Within r2SCAN, SnAg2Ba5 (I4/mcm, tetragonal) is found to have a unit cell volume (Z = 4) of 1316 Å³.